RhCu6 intermetallic (Fmmm) by r2SCAN meta-GGA -> atomic volume 12.0 Å³/atom
K4SmHo3Se8 (R-3m) by r²SCAN+rVV10 -> minimum holmium–selenium bond distance d_min 2.86 angstrom, minimum samarium–selenium bond distance d_min 2.91 angstrom, minimum potassium–selenium bond distance d_min 3.23 angstrom
magnesium indium tin oxide (Mg3In2SnO8) (Cm) by B3PW91 -> calculated largest eigenvalue gap in the neighborhood of the Fermi level 3.305 eV, calculated gap between the highest occupied and lowest unoccupied levels 3.305 eV
LuGaH4F2 (I4/mmm) by DFT (PBEsol) -> electron effective mass 0.34 mₑ
ScPt2Cu (I4/mmm) by r2SCAN meta-GGA -> density of electronic states at ε_F 0.32 per eV per atom
MoV64Si31C32 (P-6m2) by r2SCAN meta-GGA -> calculated electronic band gap 0.00 eV
Ni6Ca2SiB (R-3m) by r2SCAN meta-GGA -> ρλ product along the least favorable axis 28.3 ×10⁻¹⁶ Ω m²
SnP2O7 (P-1) by r2SCAN meta-GGA -> calculated SOC-corrected minimum direct gap 5.21 eV
Na2H4AlO4Cl (P4/nmm), neutral vacant aluminum site, 48-atom cell by DD-RSH-CAM (remark: doubtful) -> calculated largest eigenvalue gap in the neighborhood of the Fermi level 7.129 eV
yttrium zirconium germanide (YZrGe) (P4/nmm) by GAM -> ΔE_f -0.50 eV atom⁻¹
GaGe2Si4As (I-4) by r2SCAN meta-GGA -> D_calc 3.90 g/cm^3, energy above the convex hull of competing phases 128 meV atom⁻¹, E_coh 4.00 eV atom⁻¹
barium lanthanum lead oxide (BaLa2PbO6) (R-3) by MACE-MPA-0 (machine-learned potential) -> ΔE_f -2.63 eV atom⁻¹
scandium tantalum tungsten carbide (Sc2TaWC4) (P2/m) by r2SCAN meta-GGA -> modulus of rigidity 199 GPa, modulus of elasticity 474 GPa, Poisson ratio (ν) 0.19, D_calc 9.17 g/cm^3, bulk modulus under hydrostatic loading 258 GPa, universal elastic anisotropy (A_U) 0.05
FrP2IO8 (C2/m) by HSE06 hybrid DFT -> calculated minimum direct energy gap 3.90 eV, calculated E_g^SOC 3.35 eV, calculated SOC-corrected minimum direct gap 3.54 eV
MgTiRh2 intermetallic (P4/mmm) by r2SCAN meta-GGA -> ε_2^inter(3 eV) 22, ε_2^inter(5 eV) 11
C7H7BrO2 (P21) by HSE06 hybrid DFT -> calculated electronic band gap 5.78 eV
PbO2 (Pnma), (101) surface, ending in O over Pb by r2SCAN meta-GGA -> direction-averaged surface stress (tensile positive) 2.7 N/m
TaNi9As2 (P4/mmm) by r2SCAN meta-GGA -> slope of ln(magnetic moment) vs. ln(volume) 1.85, bulk modulus under hydrostatic loading 205 GPa
TlK2SbCl6 (R3) by r²SCAN+rVV10 -> calculated minimum direct energy gap 2.94 eV, calculated E_g^SOC 2.44 eV
AuSH (Aem2) by r²SCAN+rVV10 shifted to the HSE06 gap -> calculated absorption threshold measured from the band-gap energy 0.17 eV, direct absorption edge (α = 10 μm⁻¹) 3.21 eV, direct contribution to the absorption coefficient at 589 nm 0.00 per μm, maximum theoretical PV efficiency for a 0.5-micrometer-thick absorber (direct absorption only) 9.6 %
Sn6SbTe3Se2 (C2/m) by r²SCAN+rVV10 -> calculated electronic band gap 0.00 eV
LaSb3O9 (Cmcm), self-localized electron by r2SCAN meta-GGA (remark: no self-trapped carrier was found) -> E_trap 0.00 eV
MgRhPtGa intermetallic (F-43m) by r2SCAN meta-GGA -> atomic volume 14.3 Å³/atom
rubidium erbium protactinium sulfide (Rb2Er2PaS6) (C2/m) by r²SCAN+rVV10 -> ΔE_f -2.10 eV atom⁻¹
brannerite-type V2MgO6 by r2SCAN meta-GGA -> high-frequency dielectric constant ε_∞ 4.67, phonon contribution to the static permittivity 9.49, refractive index (RI) 2.16, linear birefringence 0.375, R (below E_g) 0.135, optical polarizability 13.3 Å³ per formula unit
Pd5SnSe2 (I4/mmm) by GAM (remark: doubtful: it includes the strain energy of another functional's geometry) -> ΔE_f -0.35 eV atom⁻¹
lanthanum palladium silicide (La3Pd4Si2) (C2/m) by r2SCAN meta-GGA -> main component V_zz of the EFG tensor at Si 0.96 ×10²¹ V/m², EFG asymmetry parameter η at the Si site 0.35
La2Au3Si3 (Pmmn) by r2SCAN meta-GGA -> DOS at E_F with SOC 0.39 per eV per atom
NbBaP2O8 (C2/m), +0.75% uniaxial strain along [100] by DFT (PBEsol) -> atomic volume 14.5 Å³/atom
La10RuAl3 intermetallic (P63/mmc) by r2SCAN meta-GGA -> La 5d orbital occupancy per atom 2.2, barycentre of the filled part of the La 5d band referenced to the Fermi energy -1.25 eV, La 4f orbital occupancy per atom 0.1, barycentre of the filled part of the La 4f band referenced to the Fermi energy -1.06 eV, Ru 4d orbital occupancy per atom 7.4, barycentre of the filled part of the Ru 4d band referenced to the Fermi energy -2.25 eV
BaGeF6(11-20)/GeSb2Te4(0001) by r²SCAN+rVV10 -> ideal work of separation (W_sep) 0.204 J m-2, shortest film–substrate distance 3.05 angstrom, dipole-induced potential shift at the interface 0.191 eV
Cu4TiTe4 (I-42m) by HISS+SOC -> calculated smallest direct gap 1.883 eV